crystal	space group	theory	compression modulus [GPa]	experimental value
lutetium molybdate	P4̄2₁m, tetragonal	r2SCAN	71	-
Ni₂ScSbO₆	R3, rhombohedral	r²SCAN+U	191	-
Pb₉TiO₁₁	P4, tetragonal	r²SCAN+rVV10	34	-
La₄Zn₃Al	R3̄m, rhombohedral	r2SCAN	48	-
V₂AuAl	I4/mmm, tetragonal	r2SCAN	142	-
AlVO3	Pnma	r²SCAN+U	241	-
LaSbP₂	Cm, monoclinic	PBEsol	67	-
SrPdGa₂Ge	Cmcm, orthorhombic	r2SCAN	75	-
Mg₂ZrGa	P4/mmm, tetragonal	r2SCAN	76	-
NiPt₂F₈	C2/m, monoclinic	r²SCAN+U	63	-
ZrCl2	P63/mmc	r²SCAN+D4	34	-
La3WO6Cl3	P63/m	r2SCAN	98	-
Co₅SiB₂	I4/mcm, tetragonal	r2SCAN	246	-
Cu2GeSSe2	Imm2	PBEsol	75	-
Mg₂HfSn	P4/mmm, tetragonal	r2SCAN	76	-
Tl₆SeS₂	P31m, trigonal	r²SCAN+rVV10	23	-
Hf2NbGe	P4/mmm	r2SCAN	135	-
RbPd₄S₂	Cmmm, orthorhombic	r2SCAN	54	-
CaZrTi₂O₇	C2, monoclinic	r2SCAN	122	-
CsCl-type YMg	-	r²SCAN0	46	bulk modulus = 42 GPa (Voigt average from measured stiffnesses)
RhPt₃B₂	Pm, monoclinic	r2SCAN	247	-
Fe₄PdAl₅	P4/mmm, tetragonal	r2SCAN	124	-
Ti2NbAl5	Pmm2	HSE06	127	-
Sc₃AsTe₂	C2/m, monoclinic	r2SCAN	72	-
Cs₂IrOCl₅	Cmcm, orthorhombic	r²SCAN+rVV10	19	-
Zr3ZnO	Cmcm	r2SCAN	143	-
Rb₂LiCeF₆	Fm3̄m, cubic	r²SCAN+U	41	-
BaSrGa4O8	Imm2	r2SCAN	87	-
TaNbSb₂	Pmm2, orthorhombic	PBEsol	144	-
Pr₃Mn₄Sn₄	Immm, orthorhombic	r2SCAN	69	-
Bi4MnFe3O12	P1	r²SCAN+U	106	-
LiGaSe2	I-42d	N12	39	-